Computed values

According to GGA-PBEsol, V4Au2CN in P-3m1, #164 has a cell volume of 96.15 Å³ and a number of atoms in the cell of 8.
According to r2SCAN meta-GGA, CdHg5Se2Te4 in Cm, #8 has a cell volume of 800.8 Å³ and a number of atoms in the cell of 24.
According to GGA-PBEsol, Ca2AgCuS4 in C2/m has a cell volume (16 atoms) of 324.1 Å³.
At the MACE-MPA-0 (machine-learned potential) level, InAlS3 in R-3c, #167 shows a cell volume (hexagonal axes) of 590.7 Å³, a number of formula units Z of 6 and a volume per atom of 19.69 Å³.
At the r²SCAN+SOC level, Ru2AgCu3 in Amm2, #38 shows a cell volume (Z = 2) of 160.7 Å³.
At the DFT-LDA level, CsY2Br7 in Cmmm, #65 shows a cell volume of 669.5 Å³ and a number of atoms in the cell of 20.
According to r²SCAN+D3(BJ)-ATM, OsPd8 in I4/mmm has a cell volume of 265.2 Å³, a number of formula units Z of 2 and a volume per atom of 14.73 Å³.
At the DFT-LDA level, GeBiTe3 in P21/m, #11 shows a cell volume of 293.2 Å³, a number of atoms in the cell of 10 and a volume per atom of 29.32 Å³.
At the r2SCAN meta-GGA level, In3Se4 in R-3m shows a cell volume (hexagonal axes) of 548.3 Å³ and a number of atoms in the cell of 21.
According to rev-vdW-DF2, HfClF3 in Cmcm, #63 has a cell volume (20 atoms) of 348.8 Å³.
At the SevenNet-0 (machine-learned potential) level, Zn2STe in R3m shows a cell volume (hexagonal axes) of 297.3 Å³ and a number of formula units Z of 3.
At the r2SCAN meta-GGA level, TaNbCo in Fmmm, #69 shows a cell volume (24 atoms) of 368.5 Å³ and a volume per atom of 15.35 Å³.